{"compound": "HfZrO2", "space_group": "P321, trigonal", "method": "DFT (r2SCAN)", "volume of the conventional unit cell [Å³]": 151.9, "number of formula units Z": 3, "volume per atom [Å³]": 12.65}
{"compound": "LuOI", "space_group": "P4/nmm", "method": "PET-OMAD-S+D3(BJ) (machine-learned potential)", "volume of the conventional unit cell (Z = 2) [Å³]": 122.8, "volume per atom [Å³]": 20.47}
{"compound": "RbHClF", "space_group": "Pmn21, orthorhombic", "method": "DFT (r2SCAN)", "unit cell volume (8 atoms) [Å³]": 181.8}
{"compound": "Mg2SiO4", "space_group": "I-42d", "method": "rigid-ion Morse (force field)", "unit cell volume [Å³]": 325.1, "number of formula units Z": 4}
{"compound": "cubic spinel germanium(IV) nitride", "method": "DFT-PBE", "cell volume (Z = 8) [Å³]": 574.6}
{"compound": "ScNaTe2", "space_group": "P-421m, tetragonal", "method": "MS-B86bl", "cell volume V (8 atoms) [Å³]": 238.5}
{"compound": "MgHgS2", "space_group": "R3m", "method": "DFT (r2SCAN)", "conventional cell volume (hexagonal axes) [Å³]": 291.5, "number of atoms in the cell": 12}
{"compound": "YAP (yttrium orthoaluminate)", "method": "rev-vdW-DF2", "cell volume (Z = 4) [Å³]": 206.3, "volume per atom [Å³]": 10.31}
{"compound": "SrNi4Ga2", "space_group": "I4/mcm, tetragonal", "method": "DFT (r2SCAN)", "volume of the unit cell (28 atoms) [Å³]": 417.8}
{"compound": "Ti3Ge2Si4", "space_group": "C222, orthorhombic", "method": "SevenNet-l3i5 (machine-learned potential)", "conventional cell volume [Å³]": 265.6, "number of formula units Z": 2}
{"compound": "cubic indium germanate", "method": "r²SCAN+rVV10", "cell volume [Å³]": 919.6, "number of formula units Z": 8}
{"compound": "In2GaP2As", "space_group": "P3m1", "method": "DFT-PBEsol", "volume of the unit cell [Å³]": 147.2, "number of atoms in the cell": 6, "volume per atom [Å³]": 24.53}
{"compound": "KCuO2", "space_group": "Cmcm", "method": "r²SCAN+U", "cell volume [Å³]": 276.2, "number of atoms in the cell": 16, "volume per atom [Å³]": 17.26}
{"compound": "MnPtIn", "space_group": "P63/mmc, hexagonal", "method": "PET-OMat-S (machine-learned potential)", "unit-cell volume (6 atoms) [Å³]": 105.3}
{"compound": "MoCrMnAl", "space_group": "F-43m, cubic", "method": "DFT (r2SCAN)", "remark": "doubtful", "unit cell volume [Å³]": 209.9, "number of formula units Z": 4}
{"compound": "D019 WIr3", "method": "DFT (r2SCAN)", "unit cell volume (8 atoms) [Å³]": 115.5}